Computed values

RbTaSCl4 [C2] was studied in LDA, where its unit cell volume (14 atoms) equals 342.9 Å³.
In3SnO6 [R-3] was studied in HSE06, where its unit cell volume (hexagonal axes, 60 atoms) equals 807.0 Å³ and its volume per atom equals 13.45 Å³.
Within HISS, Mg<sub>3</sub>PtPd<sub>2</sub> [P4/mmm, tetragonal] is found to have a unit cell volume (Z = 1) of 93.80 Å³.
Within PBEsol, VWO5 [I4mm] is found to have a unit cell volume (14 atoms) of 231.0 Å³ and a volume per atom of 16.50 Å³.
rock-salt MnO [Fm-3m] was studied in rigid-ion Morse (force field) (remark: not the ground state), where its unit cell volume (8 atoms) equals 87.53 Å³.
LaYTl<sub>2</sub>Te<sub>2</sub>S<sub>2</sub> [P2/m, monoclinic] was studied in r²SCAN+SOC, where its unit cell volume equals 262.8 Å³, its number of formula units Z equals 1 and its volume per atom equals 32.85 Å³.
NiCu<sub>2</sub> [Fm-3m, cubic] was studied in vdW-DF2, where its unit cell volume (Z = 4) equals 176.9 Å³.
CsRbLi<sub>4</sub>Cl<sub>6</sub> [C2/m, monoclinic] was studied in PBEsol, where its unit cell volume equals 561.0 Å³ and its number of formula units Z equals 2.